Simulation summary

formula  space group  theory  result
Na3USn2Te6  C2/m, #12  r2SCAN+rVV10  effective mass of holes in the a direction 0.54 mₑ; hole effective mass along [010] 0.66 mₑ; hole effective mass perpendicular to the ab plane 4.2 mₑ
Ca2(CN2)Cl2  C2/m  r2SCAN  effective hole mass along a direction 4° from the a axis 0.95 mₑ; hole effective mass along [010] 4.0 mₑ; effective mass of holes at 4° to the ab-plane normal 18 mₑ
C9H7AgN2  P2_1, #4  r2SCAN+rVV10  hole effective mass along [010] 5.4 mₑ; hole mass along an axis tilted 3° from [101] 27 mₑ
C26H36N2O4  P-1, #2  r2SCAN+rVV10  effective hole mass along a direction 3° from the a axis 2.8 mₑ; effective hole mass at 5 degrees from the direction perpendicular to the a–c plane 26 mₑ
K2SrNpSe4  P2/m, #10  r2SCAN+rVV10  hole effective mass along [010] 0.97 mₑ; effective mass of holes at 3° to the bc-plane normal 4.6 mₑ; m* of holes at 3° from the c-axis 12 mₑ
SrLaAsTe  R3m  r2SCAN+rVV10  hole effective mass in the ab plane 0.63 mₑ; hole eff. mass (c direction) 0.70 mₑ
CuSc2(P2O7)2  P21/c  r2SCAN  effective mass of holes in the a direction 6.0 mₑ; hole effective mass along [010] 6.2 mₑ; hole effective mass perpendicular to the ab plane 20 mₑ
BiMg2VO6  Pnma  r2SCAN  hole eff. mass (c direction) 2.6 mₑ; hole effective mass along [010] 3.8 mₑ; effective mass of holes in the a direction 16 mₑ
Cs3Zn(NO3)I4  Pnma  r2SCAN+rVV10  effective mass of holes in the a direction 1.6 mₑ; hole effective mass along [010] 3.3 mₑ; hole eff. mass (c direction) 5.4 mₑ
Th2PuO6  P-3m1, #164  r2SCAN  hole effective mass in the ab plane 16 mₑ
Cs3KAg2Sb2  Pm, #6  r2SCAN+rVV10  effective hole mass along a direction 3° from the a axis 1.9 mₑ; effective mass of holes at 3° to the ab-plane normal 3.0 mₑ; hole effective mass along [010] 4.7 mₑ
CaGa2Sb2O7  R32  r2SCAN  hole effective mass in the ab plane 3.2 mₑ; hole eff. mass (c direction) 1.9 mₑ